First-principles data

Task: estimate the r²SCAN result for Ga₂Cu₂SSe₃ (P1).
Answer: unit cell volume (16 atoms) 335.9 Å³

Task: estimate the GGA-PBEsol result for L11 NiCu (R-3m).
Answer: volume of the conventional unit cell (hexagonal axes) 64.55 Å³, number of formula units Z 3 and volume per atom 10.76 Å³

Q: What does r²SCAN give for Ga₇Sr (C2/m)?
A: The conventional cell volume is 337.6 Å³ and the number of atoms in the cell is 16.

Task: estimate the GGA-PBEsol result for MoHfN₂ (P6̄m2).
Answer: unit cell volume 49.36 Å³ and number of formula units Z 1

Q: What does vdW-DF give for AuIn₄Sb₅ (R3m)?
A: The unit cell volume (hexagonal axes, 30 atoms) is 1134 Å³ and the volume per atom is 37.79 Å³.

Q: What does PET-MAD-S 1.6 (machine-learned potential) give for SnSiGe2 (P-4m2)?
A: The volume of the unit cell is 199.4 Å³ and the number of formula units Z is 2.

Q: What does r²SCAN give for CsAgB₂F₈ (R3̄)?
A: The unit cell volume (hexagonal axes) is 569.2 Å³, the number of atoms in the cell is 36 and the volume per atom is 15.81 Å³.

Task: estimate the PBE+D3(BJ) result for CrO3 (Ama2).
Answer: unit cell volume 233.4 Å³, number of atoms in the cell 16 and volume per atom 14.59 Å³

Q: What does r2SCAN+U+rVV10 give for WLiRbBr₆ (C2/c)?
A: The volume of the conventional unit cell is 1200 Å³ and the number of atoms in the cell is 36.

Task: estimate the r2SCAN+rVV10 result for KZnAs (P63/mmc).
Answer: unit-cell volume (6 atoms) 154.1 Å³

Q: What does HISS give for TiWSiC₃ (P3m1)?
A: The volume of the unit cell is 71.12 Å³ and the number of atoms in the cell is 6.

Task: estimate the DFT-LDA result for Zn₂Au₂Sr (P4/nmm) (remark: doubtful: it relaxed to a cell whose proportions differ from the given one's by over 8%).
Answer: cell volume (10 atoms) 201.3 Å³

Q: What does PBE+D3(BJ) give for 4H-PbI₂?
A: The unit cell volume (6 atoms) is 251.4 Å³.

Task: estimate the r2SCANh result for TlInBi2O8 (C2/m).
Answer: unit cell volume 377.1 Å³, number of atoms in the cell 24 and volume per atom 15.71 Å³

Q: What does HSE give for Tc₃Sr₂BaO₉ (P6₃/mmc)?
A: The cell volume V (Z = 2) is 387.9 Å³ and the volume per atom is 12.93 Å³.

Q: What does SevenNet-0 (machine-learned potential) give for Bi₂LuLi₃ (P3̄m1)?
A: The volume of the conventional unit cell is 134.3 Å³ and the number of formula units Z is 1.

Q: What does r²SCAN give for Cd3HgS2Se2 (P3m1)?
A: The cell volume is 218.1 Å³ and the number of formula units Z is 1.

Q: What does GGA-PBEsol give for Rh₂LaGe₂ (I4/mmm)?
A: The conventional cell volume is 182.0 Å³ and the number of atoms in the cell is 10.

Task: estimate the r²SCAN result for IrKS₂ (P3̄m1).
Answer: unit cell volume (Z = 1) 81.34 Å³

Task: estimate the r2SCAN+rVV10 result for Sc₄Sb₃S (R3̄m).
Answer: cell volume (hexagonal axes, 24 atoms) 554.9 Å³

Task: estimate the r²SCAN result for Bi₂Te₂O₇ (C2/m).
Answer: conventional cell volume 367.9 Å³, number of formula units Z 2 and volume per atom 16.72 Å³

Q: What does r2SCAN+SOC give for Zn₂Al₂Au₂Sc₃ (Cm)?
A: The unit cell volume is 321.8 Å³ and the number of atoms in the cell is 18.

Q: What does r2SCAN+rVV10 give for In₉Rh₄La₁₁ (Cmmm)?
A: The volume of the conventional unit cell is 1311 Å³, the number of atoms in the cell is 48 and the volume per atom is 27.31 Å³.

Task: estimate the PET-OMAD-S (machine-learned potential) result for Pt4Al5In (Cm).
Answer: cell volume V 330.5 Å³, number of atoms in the cell 20 and volume per atom 16.53 Å³

Task: estimate the r²SCAN result for AuAg₃La₄ (P4/mmm).
Answer: conventional cell volume 219.9 Å³ and number of formula units Z 1

Task: estimate the r²SCAN result for RaAl4 (I4/mmm).
Answer: unit-cell volume (10 atoms) 246.8 Å³

Task: estimate the r2SCAN+D3(BJ) result for 2H-NbS₂.
Answer: cell volume 115.0 Å³ and number of formula units Z 2

Task: estimate the GGA-PBEsol result for Na2O6IBr (P21).
Answer: volume of the conventional unit cell 305.8 Å³ and number of atoms in the cell 20

Q: What does rev-vdW-DF2 give for SnFBr (C2/m)?
A: The volume of the conventional unit cell is 315.9 Å³ and the number of atoms in the cell is 12.

Task: estimate the r²SCAN result for Cu₈As (I4/mmm).
Answer: unit cell volume (18 atoms) 216.4 Å³

Q: What does AM05 give for δ-HfN?
A: The cell volume V is 90.85 Å³ and the number of formula units Z is 4.

Task: estimate the GGA-PBEsol result for Nb (Im-3m).
Answer: cell volume (2 atoms) 34.89 Å³